Simulation summary

3R-WS2 (space group R3m) by PBE+D3(BJ) -> conventional cell volume (hexagonal axes) 156.2 Å³, number of formula units Z 3
matlockite PbFCl by DFT-PBE -> conventional cell volume 126.4 Å³, number of atoms in the cell 6
A15 V3Ir by DFT-PBEsol -> conventional cell volume 105.8 Å³, number of atoms in the cell 8
orthorhombic TiWCo6Al4 (space group Pmmm, No. 47) by PET-OMat-S (machine-learned potential) -> conventional cell volume 147.8 Å³, number of atoms in the cell 12
tetragonal GeSiO4 (space group P-42_1m, No. 113) by PET-OMat-S+D3(BJ) (machine-learned potential) -> conventional cell volume 104.5 Å³, number of formula units Z 2
orthorhombic MnB4O7 (manganese tetraborate) (space group Pmn2_1, No. 31) by r2SCAN+U -> conventional cell volume (Z = 2) 193.2 Å³
tetragonal La3MnO3NTe (space group P4/nmm, No. 129) by DFT-r2SCAN -> conventional cell volume 350.6 Å³, number of formula units Z 2
LaY2InN (space group P4/mmm) by DFT-r2SCAN -> conventional cell volume 119.9 Å³, number of atoms in the cell 5, volume per atom 23.99 Å³